According to G0W0 from r²SCAN (with r²SCAN's spin-orbit coupling added), Ba2In4AsP3 (space group P3m1) has a computed smallest direct gap from G0W0 with spin-orbit coupling of 0.64 eV and a computed minimum direct gap minus fundamental gap from G0W0 with spin-orbit coupling of 0.00 eV.

According to G0W0 from r²SCAN, orthorhombic C2ONSF (space group Pca2_1) has a computed smallest direct gap from G0W0 with spin-orbit coupling of 6.84 eV and a computed minimum direct gap minus fundamental gap from G0W0 with spin-orbit coupling of 0.00 eV.

At the G0W0 from r²SCAN (with r²SCAN's spin-orbit coupling added) level, In5O5(OH)Cl4 (space group P21/m) shows a computed smallest direct gap from G0W0 with spin-orbit coupling of 4.09 eV and a computed minimum direct gap minus fundamental gap from G0W0 with spin-orbit coupling of 0.35 eV.

At the G0W0 from r²SCAN (with r²SCAN's spin-orbit coupling added) level, triclinic ordered GaSe0.5S2.5 (space group P1) shows a computed smallest direct gap from G0W0 with spin-orbit coupling of 2.48 eV and a computed minimum direct gap minus fundamental gap from G0W0 with spin-orbit coupling of 0.25 eV.

According to G0W0 from r²SCAN (with r²SCAN's spin-orbit coupling added), cubic ordered InAs0.75P0.25 (space group P-43m) has a computed smallest direct gap from G0W0 with spin-orbit coupling of 0.50 eV and a computed minimum direct gap minus fundamental gap from G0W0 with spin-orbit coupling of 0.00 eV.

According to G0W0 from r²SCAN (with r²SCAN's spin-orbit coupling added), monoclinic Ag7HgAsO8STe2 (space group P2_1) has a computed smallest direct gap from G0W0 with spin-orbit coupling of 1.18 eV and a computed minimum direct gap minus fundamental gap from G0W0 with spin-orbit coupling of 0.08 eV.

At the G0W0 from r²SCAN level, orthorhombic lithium metasilicate (Li2SiO3) (space group Cmc2_1) shows a computed smallest direct gap from G0W0 with spin-orbit coupling of 9.33 eV and a computed minimum direct gap minus fundamental gap from G0W0 with spin-orbit coupling of 0.36 eV.

At the G0W0 from r²SCAN (with r²SCAN's spin-orbit coupling added) level, tetragonal lead selenite (PbSeO3) (space group P4_1) shows a computed smallest direct gap from G0W0 with spin-orbit coupling of 5.14 eV and a computed minimum direct gap minus fundamental gap from G0W0 with spin-orbit coupling of 0.38 eV.

According to G0W0 from r²SCAN (with r²SCAN's spin-orbit coupling added), InClF2 (space group Imma) has a computed smallest direct gap from G0W0 with spin-orbit coupling of 4.78 eV and a computed minimum direct gap minus fundamental gap from G0W0 with spin-orbit coupling of 0.04 eV.

According to G0W0 from r²SCAN, orthorhombic LiSi2N3 (space group Cmc2_1) has a computed smallest direct gap from G0W0 with spin-orbit coupling of 7.90 eV and a computed minimum direct gap minus fundamental gap from G0W0 with spin-orbit coupling of 0.46 eV.